At the HSE06+D3 level, 6H-SiC (P63mc) shows a cell volume V (Z = 6) of 120.7 Å³ and a volume per atom of 10.06 Å³.

At the r2SCAN+rVV10 level, InGa2Te3 (C2/m) shows a cell volume V (24 atoms) of 845.5 Å³.

At the DFT-PBEsol level, Y3CuZn2Al3 (P-62m) shows a cell volume V (Z = 1) of 172.8 Å³ and a volume per atom of 19.20 Å³.

At the r2SCAN+U level, BeMn2O4 (I41/amd) shows a cell volume V (28 atoms) of 261.5 Å³.